DFT results

HSE06 gives YScGe in P4/nmm an elastic constant C33 of 180.0 GPa, an elastic constant C44 of 57.41 GPa, a Poisson's ratio (Hill average) of 0.192, a longitudinal speed of sound in a polycrystal of 5.678 km/s, a transverse speed of sound in a polycrystal of 3.506 km/s and an elastic Debye temperature of 403.6 K.